Computed values

compound	symmetry	functional	field gradient Vzz (Bi) [×10²¹ V/m²]	field gradient's asymmetry (Bi)	quadrupole coupling size (Bi) [MHz]	highest NQR line (Bi) [MHz]	field gradient Vzz (Sb) [×10²¹ V/m²]	field gradient's asymmetry (Sb)
Ca2BiSb	R3m	r2SCAN+rVV10	122	0.00	1246	208	43.8	0.00